* BaAgAs [P-6m2]: r2SCAN+rVV10 electron mass m* in the basal (ab) plane 0.048 m0, electron mass parallel to the c-axis 0.35 m0
* orthorhombic In2W3O12 [Pbcn]: DFT-r2SCAN electron mass parallel to the c-axis 6.8 m0, electron effective mass along [100] 7.1 m0, electron effective mass along b 8.3 m0
* orthorhombic BaNi2Sc8O15 [Cmc2_1]: r2SCAN+U electron mass parallel to the c-axis 18 m0, electron effective mass along b 36 m0, electron effective mass along [100] 44 m0
* tetragonal La2Zr2O5Te2 [I4/mmm]: r2SCAN+rVV10 electron mass m* in the basal (ab) plane 0.56 m0
* monoclinic Na4GeSe4·14H2O [C2]: r2SCAN+rVV10 effective electron mass at 7° to the a direction 0.52 m0, electron effective mass along b 0.70 m0, conduction-band effective mass at 7° from the normal to the (001) plane 0.83 m0
* monoclinic NaSrCrO4 [P2_1/m]: r2SCAN+U effective electron mass at 13° to the a direction 8.9 m0, electron effective mass along b 17 m0, conduction-band effective mass at 13° from the normal to the (001) plane 23 m0
* triclinic C22H34MnN6O12 [P-1]: r2SCAN+rVV10 electron effective mass along a direction 17° from [110] 3.9 m0, conduction-band effective mass at 18° from the normal to the (001) plane 7.2 m0
* monoclinic SrTcN3 [C2/c]: DFT-r2SCAN conduction-band effective mass at 3° from the c axis 1.9 m0, electron effective mass along b 3.8 m0, effective mass of electrons at an angle of 3° to the normal of the (100) plane 8.9 m0
* KNa2PrCl6 [R3]: r2SCAN+rVV10 electron mass m* in the basal (ab) plane 8.9 m0, electron mass parallel to the c-axis 16 m0
* orthorhombic La3BiS6 [Cmc2_1]: r2SCAN+rVV10 electron effective mass along b 0.82 m0, electron effective mass along [100] 0.98 m0, electron mass parallel to the c-axis 2.4 m0
* monoclinic Cs2PrSmSe4 [P2/m]: r2SCAN+rVV10 electron effective mass along b 0.45 m0, effective electron mass at 3° to the a direction 0.46 m0, conduction-band effective mass at 3° from the normal to the (001) plane 0.62 m0
* triclinic C14H16N4O3 [P-1]: r2SCAN+rVV10 effective electron mass at 2° to the a direction 3.0 m0, conduction-band effective mass at 17° from the normal to the (001) plane 5.9 m0
* triclinic C16H10BrNO2 [P-1]: r2SCAN+rVV10 electron effective mass at 2° from the b axis 2.0 m0, effective electron mass at 13° to the a direction 33 m0
* monoclinic C4H12CoO9 [Cc]: r2SCAN+U+rVV10 effective mass of electrons at an angle of 2° to the normal of the (100) plane 29 m0, electron effective mass along b 43 m0
* monoclinic NdSmO2(O2) [Cm]: DFT-r2SCAN effective electron mass at 19° to the a direction 0.74 m0, electron effective mass along b 0.78 m0, conduction-band effective mass at 19° from the normal to the (001) plane 2.4 m0
* triclinic C6H7NO2 [P-1]: r2SCAN+rVV10 electron effective mass at 31° from the b axis 1.4 m0, m_e* at 37° from the (010) plane normal 4.0 m0
* triclinic Rb2In2(Te4O10)(TeO3)2 [P-1]: DFT-r2SCAN effective electron mass at 2° to the a direction 1.5 m0, electron effective mass along a direction 23° from [01−1] 4.3 m0, electron effective mass along a direction 12° from [011] 11 m0
* monoclinic YGaCl4 [C2/c]: r2SCAN+rVV10 electron effective mass along b 1.0 m0, conduction-band effective mass at 6° from the normal to the (001) plane 1.4 m0, effective electron mass at 6° to the a direction 2.8 m0
* tetragonal AlVO4 [I-4]: DFT-r2SCAN electron mass m* in the basal (ab) plane 5.2 m0, electron mass parallel to the c-axis 4.0 m0
* AgCrHfS4 [P2/m]: DFT-r2SCAN electron effective mass along b 0.27 m0, effective mass of electrons in the [10−1] direction 2.0 m0, effective electron mass at 21° to the a direction 3.9 m0
* monoclinic Li2NpHfO6 [P2_1/c]: DFT-r2SCAN electron effective mass along b 4.7 m0, conduction-band effective mass at 12° from the normal to the (001) plane 5.0 m0, effective electron mass at 12° to the a direction 5.5 m0
* triclinic CaMn2(P2O7)2 [P1]: r2SCAN+U electron effective mass along b 2.0 m0, effective mass of electrons at an angle of 2° to the normal of the (100) plane 32 m0
* trigonal Ra2CaTe3 [P-3m1]: r2SCAN+rVV10 electron mass m* in the basal (ab) plane 0.40 m0, electron mass parallel to the c-axis 0.38 m0
* tetragonal RaU2O7 [I4_1/amd]: DFT-r2SCAN electron mass m* in the basal (ab) plane 11 m0
* rhombohedral K2MnU3O11 [R-3c]: r2SCAN+U electron mass m* in the basal (ab) plane 44 m0
* rhombohedral Co2CrTi3(PO4)6 [R3]: r2SCAN+U electron mass parallel to the c-axis 18 m0
* RbKIn2Te4 [I422]: r2SCAN+rVV10 electron mass m* in the basal (ab) plane 0.34 m0, electron mass parallel to the c-axis 0.27 m0
* C6H12Li2O12S2 [P-1]: r2SCAN+rVV10 electron effective mass at 6° from the b axis 6.3 m0, electron effective mass along a direction 7° from [10−1] 13 m0
* orthorhombic ZrSnS3 [Pnma]: r2SCAN+rVV10 electron effective mass along b 0.31 m0, electron mass parallel to the c-axis 5.1 m0, electron effective mass along [100] 11 m0
* monoclinic NaLi3Pa2Se6 [C2/m]: DFT-r2SCAN electron mass parallel to the c-axis 2.7 m0, electron effective mass along b 4.9 m0, electron effective mass perpendicular to the bc plane 32 m0
* 6H-perovskite Ba3HoRu2O9: DFT-r2SCAN electron mass m* in the basal (ab) plane 6.5 m0
* fergusonite-type NdTaO4: DFT-r2SCAN conduction-band effective mass at 17° from the normal to the (001) plane 0.84 m0, electron effective mass along b 1.3 m0, effective electron mass at 17° to the a direction 1.8 m0